[r2SCAN+U+rVV10] GdCuO2 (space group R-3m): magnetic moment per atom = 0.0 Bohr magnetons per atom
[r2SCAN+rVV10] P63/mmc Zn(0001) on Fm-3m MgO(100) (remark: this method failed a lab check: work of separation): work of separation = 0.608 J m-2
[r2SCAN] Ni5Pt3 (space group Cmmm): mass density = 14.55 g cm⁻³, energy relative to competing phases = 14 meV/atom, E_coh per atom = 5.11 eV per atom, total density of states (TDOS) at E_F = 1.23 per eV per atom
[r2SCAN+U and HSE06] 8H hexagonal BaMnO₃: frequency of the most intense IR-active phonon = 355 1/cm, IR intensity of the most intense mode = 1542 km/mol, total infrared absorption intensity = 4949 km/mol, maximum polar-mode LO frequency ω_LO = 729 1/cm
[r2SCAN+SOC] orthorhombic Na₂LiCdBr₅ (space group No. 36): spin splitting ΔE_VB = 16 meV, spin-splitting parameter α of the valence band = 0.19 eV Å, conduction-band spin splitting = 0.00 meV
[HSE06] Tl2CaTa2O7 (space group C2/m): computed minimum direct band gap = 3.66 eV, computed fundamental gap including spin–orbit effects = 2.81 eV, computed minimum direct band gap with spin-orbit coupling = 3.46 eV
[r2SCAN] rhombohedral CaPd₄ZnAl₂ (space group No. 166): L* = 84, color coordinate a* = 0.00, colour coordinate b* = 12, C* (CIELAB color) = 12
[r2SCAN+rVV10] a-Ge₀.₄₅Sb₀.₁₈Se₀.₃₇ (remark: a learned potential made the glass; this method failed its lab check; its conductivities tend to be low): Allen–Feldman thermal conductivity κ_AF at T = 100 K = 0.174 W/m-K, Allen–Feldman thermal conductivity κ_AF at T = 150 K = 0.186 W/m-K, Allen–Feldman thermal conductivity κ_AF at T = 200 K = 0.190 W/m-K, Allen–Feldman thermal conductivity κ_AF at T = 250 K = 0.193 W/m-K, Allen–Feldman thermal conductivity κ_AF at T = 400 K = 0.195 W/m-K, Allen–Feldman thermal conductivity κ_AF at T = 500 K = 0.196 W/m-K
[r2SCAN] hexagonal HfMn₆Ge₆ (space group No. 191): average on-site harmonic force constant for hafnium = 137 N/m, average on-site harmonic force constant for manganese = 195 N/m, average on-site harmonic force constant for germanium = 143 N/m
[r2SCAN] BaLaIn2Sn2 (space group P-3m1): compression modulus = 42 GPa
[r2SCAN with HSE06 band edges] triclinic SmBO₃ (space group No. 2), Oᵢ, under the most favorable growth conditions for the defect (remark: further charges may be stable): formation energy at the VBM for charge state 0 = 2.69 eV, formation energy at the VBM for charge state -1 = 4.70 eV, formation energy at the VBM for charge state -2 = 7.08 eV
[r2SCAN+rVV10] rhombohedral CaLaRh (space group No. 166): reflectivity (450 nm) = 47 %, reflectivity (550 nm) = 47 %, reflectivity (633 nm) = 50 %, reflectivity (650 nm) = 51 %
[r2SCAN+rVV10] orthorhombic CsHoBeS₃ (space group No. 63): heat of formation = -1.8 eV per atom
[r2SCAN] NbVGe4 (space group C2/m): Im ε_inter at ħω = 0.5 eV = 24, Im ε_inter at ħω = 0.75 eV = 25, Im ε_inter at ħω = 1 eV = 26, Im ε_inter at ħω = 1.25 eV = 29, Im ε_inter at ħω = 1.5 eV = 32, Im ε_inter at ħω = 2 eV = 24
[r2SCAN+rVV10] ML platinum ditelluride in contact with tantalum nitride (100) (remark: the sheet didn't stay whole): interfacial spacing = 2.81 Å, work function Φ of the contact = 3.15 eV, vacuum level shift on adding the 2D layer = 1.37 eV
[r2SCAN] cubic ScNbRu₂ (space group No. 225), (111) surface plane: surface formation energy = 2.7 J m-2